Computed values

GGA-PBEsol gives Ca₈Cu₃Ag in P422 an elastic stiffness constant C44 of 11.58 GPa, a ν (Hill average) of 0.306, a longitudinal wave velocity of the polycrystalline aggregate of 4.075 km/s, a vt (polycrystal) of 2.153 km/s and a θD from elastic constants of 236.1 K.